First-principles data

With HSEsol, we obtain for tetragonal TiRuAgAl(100) surface (I-4m2, tetragonal) (thickness t = 5.6 Å) a calculated band gap of 0.0 eV.
Calculations on orthorhombic BeSeO4·4H2O (Cmce, orthorhombic) with hybrid DFT (HSE06) yield a calculated band gap of 6.3 eV.
Calculations on cubic Ba2CaCrO6 (Fm-3m, cubic) with DFT (r2SCAN) yield a field gradient Vzz (Ba) of 0.00 ×10²¹ V/m², a field gradient Vzz (Ca) of 0.00 ×10²¹ V/m², a field gradient Vzz (Cr) of 0.00 ×10²¹ V/m², a field gradient Vzz (O) of 2.52 ×10²¹ V/m², a field gradient's asymmetry (O) of 0.00 and a quadrupole coupling size (O) of 1.56 MHz.
With HSE06+D3(BJ), we obtain for triclinic C16H4F10N4 (P-1, triclinic) (P = 4 GPa) an electron effective mass of 2.04 electron masses.
With hybrid DFT (HSE06), we obtain for hexagonal LaZnSi (P-6m2, hexagonal) a formation energy of -0.7 eV per atom.
With r2SCAN with spin–orbit coupling, we obtain for CB electrons in ramsdellite TiO2 a Seebeck coefficient at 900 K (doping 1e+18 per cm³) of -843 μV/K, a Seebeck coefficient at 900 K (doping 1e+19 per cm³) of -645 μV/K, a Seebeck coefficient at 900 K (doping 1e+20 per cm³) of -447 μV/K and a Seebeck coefficient at 900 K (doping 1e+21 per cm³) of -253 μV/K.
With r2SCAN+rVV10, we obtain for cubic TiIr3 (110) deposited on trigonal Si3N4 (10-10) a shortest distance across of 2.08 Å and an interface dipole of -1.46 eV.
With r2SCAN with spin–orbit coupling, we obtain for electrons in BaSrCu2S2F2 (P4mm) a Seebeck coefficient at 900 K (doping 1e+18 per cm³) of -614 μV/K, a Seebeck coefficient at 900 K (doping 1e+19 per cm³) of -416 μV/K, a Seebeck coefficient at 900 K (doping 1e+20 per cm³) of -222 μV/K and a Seebeck coefficient at 900 K (doping 1e+21 per cm³) of -68 μV/K.
Calculations on tetragonal BaSrMgZn (P4mm, tetragonal) with DFT (r2SCAN) yield an electrons per atom (filled shells, Ba 5p) of 6.0, a band centre from the Fermi level (filled shells, Ba 5p) of -14.16 eV, an electrons per atom (filled shells, Zn 3d) of 10 and a band centre from the Fermi level (filled shells, Zn 3d) of -7.19 eV.
Calculations on KLi3B4O8 (R-3) with DFT (r2SCAN) yield a nearest neighbours (B–O) of 1.34 Å, a nearest neighbours (Li–O) of 1.87 Å and a nearest neighbours (K–O) of 2.66 Å.
Calculations on monoclinic W3Al2GeSi3 (C2, monoclinic) with DFT (r2SCAN) yield a unscreened plasma energy of free electrons of 2.85 eV, a least unscreened plasma energy over polarisations of 2.33 eV, a lowest plasmon of 21.37 eV, a sunlight absorbed by an opaque piece of 55 %, a daylight through a 10 nm film of 21 % and a width of hyperbolic range of 0.00 eV.
With r2SCAN with spin–orbit coupling, we obtain for CB electrons in orthorhombic GeF2 (Pnma, orthorhombic) a highest power factor over relaxation time (300 K) of 9.1 ×10¹⁰ W/(m K² s), a highest power factor over relaxation time (600 K) of 24 ×10¹⁰ W/(m K² s) and a highest power factor over relaxation time (900 K) of 41 ×10¹⁰ W/(m K² s).